Simulation summary

crystal	symmetry	functional	static dielectric constant
V₃OF₅	No. 12	PBEsol+U	16.9